Computed values

formula  space group  system  functional  remark  result
RuTiAl  I4mm, #107  -  PBEsol+DMFT  -  largest screened d-shell local moment in the paramagnetic phase 0.312 μB; largest instantaneous d-electron local moment 1.612 μB; m*/m_band 1.236
InAlS2  I4/mcm, #140  -  DFT (PBEsol)  -  V/N 22 Å³/atom
ScAlCO  R-3m, #166  n-type carriers  r2SCAN with spin–orbit coupling  The undoped crystal's own electrons and holes change the coefficient by 10 μV/K or more up to 10¹⁸ per cm³ at 600 K and up to 10¹⁹ at 900 K, and the second set's often at heavier doping and lower temperature too. Those values hang on the gap, and on giving electrons and holes the same relaxation time. r2SCAN usually makes a gap too narrow. HSE06 gives these bands a gap of 1.18 eV  thermopower at 600 K for a doping level of 1e+18 cm⁻³ -506 μV K⁻¹; thermopower at 600 K for a doping level of 1e+19 cm⁻³ -441 μV K⁻¹; thermopower at 600 K for a doping level of 1e+20 cm⁻³ -249 μV K⁻¹; thermopower at 600 K for a doping level of 1e+21 cm⁻³ -80 μV K⁻¹
FeTe  I-4m2  -  r2SCAN+rVV10  -  incompressibility 47 GPa